## 4H-SiC in P63mc, interstitial Ti
HSE06 results
transition level above valence band (+1/0): 2.83 eV
transition level below conduction band (+1/0): 0.31 eV

## AlN in P42/mnm, point defect V_N
HSE06 results
transition level above valence band (0/-1): 4.72 eV
transition level below conduction band (0/-1): 0.49 eV

## Cd3BeTe4 in P-43m, Al on Be's site
HSE06 results
transition level above valence band (+1/0): 2.08 eV
transition level below conduction band (+1/0): 0.02 eV

## BaSr4Au2O8 in I4/mmm, point defect O_i
r2SCAN with HSE06 band edges results
transition level above valence band (0/-1): 0.44 eV
transition level below conduction band (0/-1): 2.58 eV
transition level above valence band (-1/-2): 1.71 eV
transition level below conduction band (-1/-2): 1.31 eV

## HfSiO4 in I41/amd, N_O–V_O center
PBE0 results
remark: the host may rearrange around N_O–v_O(+7); N_O–v_O(+7) may not be converged; the host may rearrange around N_O–v_O(+6); N_O–v_O(+6) may not be converged
transition level above valence band (+7/+6): 0.61 eV

## Ba2GaGeN in P21/m, point defect V_Ge
r2SCAN+rVV10 with HSE06 band edges results
remark: further charges may be stable
transition level above valence band (+2/+1): 0.34 eV
transition level below conduction band (+2/+1): 0.04 eV
transition level above valence band (+1/0): 0.37 eV
transition level below conduction band (+1/0): 0.01 eV

## Mg5(BO3)3F in Pnma, point defect V_O, on the 8d position, fractional coordinates 0.01, 0.14, 0.81
r2SCAN with HSE06 band edges results
remark: further charges may be stable
transition level above valence band (+2/0): 3.78 eV
transition level below conduction band (+2/0): 3.49 eV
transition level above valence band (0/-1): 6.88 eV
transition level below conduction band (0/-1): 0.38 eV

## post-perovskite MgGeO3 in Cmcm, N on O's site, site 8f at 0 0.37 0.56
r2SCAN with HSE06 band edges results
transition level above valence band (+3/+2): 0.22 eV
transition level below conduction band (+3/+2): 4.51 eV
transition level above valence band (+2/+1): 1.17 eV
transition level below conduction band (+2/+1): 3.56 eV
transition level above valence band (+1/0): 1.73 eV
transition level below conduction band (+1/0): 3.00 eV

## defect chalcopyrite ZnGa2Se4, point defect N_Se
HSE06 results
remark: further charges may be stable
transition level above valence band (0/-1): 0.78 eV
transition level below conduction band (0/-1): 1.74 eV

## Mg2Cd3TeS4 in I-4m2, point defect F_S, 4f site at (0, 0.5, 0.64)
HSE06 results
transition level above valence band (+1/-1): 1.46 eV
transition level below conduction band (+1/-1): 0.31 eV

## Zr2ON2 in P1, point defect Zr_i
HSE06 results
remark: further charges may be stable
transition level above valence band (+4/+3): 1.66 eV
transition level below conduction band (+4/+3): 0.99 eV
transition level above valence band (+3/+2): 1.90 eV
transition level below conduction band (+3/+2): 0.75 eV
transition level above valence band (+2/+1): 2.20 eV
transition level below conduction band (+2/+1): 0.45 eV

## Si, point defect Au_Si
r2SCAN with HSE06 band edges results
transition level above valence band (+1/0): 0.45 eV
transition level below conduction band (+1/0): 0.70 eV
transition level above valence band (0/-1): 0.80 eV
transition level below conduction band (0/-1): 0.34 eV
expt.: Si (Fd-3m): defect level above the valence band = 0.35 eV (for Au, donor), defect level below the conduction band = 0.77 eV (for Au, 300 K, donor), defect level above the valence band = 0.62 eV (for Au, acceptor, 0/- transition), defect level below the conduction band = 0.54 eV (for Au, acceptor)

## Ruddlesden-Popper SrLa2Al2O7, point defect Si_Al
r2SCAN with HSE06 band edges results
remark: further charges may be stable
transition level above valence band (+1/0): 4.35 eV
transition level below conduction band (+1/0): 0.02 eV

## amorphous Hf2Si2O5N2, interstitial K, mean over sites
HSE06 results
remark: this method failed its lab check in oxides; a learned potential made the glass; the carrier often lies away from the defect
transition level above valence band (+1/0): 3.61 eV
transition level below conduction band (+1/0): 0.77 eV

## OsGa3 in P42/mnm, point defect V_Os
r2SCAN with HSE06 band edges results
transition level above valence band (0/-2): 0.68 eV
transition level below conduction band (0/-2): 0.46 eV

## m-ZrO2, C_O–Mg_Zr center
PBE0 results
transition level above valence band (+4/+2): 2.96 eV
transition level above valence band (+2/0): 3.95 eV
transition level above valence band (0/-2): 4.03 eV
transition level above valence band (-2/-4): 4.12 eV